DFT results

cubic perovskite VBaO₃, double counting: following, bands: pbesol, kelvin: 600 / PBEsol+DMFT at 600 K / share of the density of states projected onto magnetic ions at the poorer gap edge in dynamical mean-field theory (0 if there is no gap or a wide band sets it) 0.00 %
TaNb2WCo8 (P3m1), V substituting for Nb (next to 12 Co, 1 Nb and 3 W), 1 in 6 / DFT (r2SCAN) / energy of substitution 0.30 eV
scandium tungsten oxide Sc₆WO₁₂ (#148) / DFT (r2SCAN) / pressure coefficient of the highest-frequency mode 4.3 cm-1/GPa / γ_i of the highest-frequency mode 0.94 / min. Grüneisen γ (modes ≥ 50 cm-1) 0.6 / bulk modulus B 181 GPa
magnesium cadmium zinc telluride MgCdZnTe₃ (#160) / DFT (r2SCAN) / lowest zone-centre optic mode frequency (negative when imaginary) 29.70 cm-1 / average lattice thermal conductivity at 300 K 5.344 W m-1 K-1 / κ_L perpendicular to c at 300 K 5.772 W m-1 K-1 / lattice thermal conductivity (κ_xx + κ_yy + κ_zz)/3 at 300 K with one isotope per element 5.492 W m-1 K-1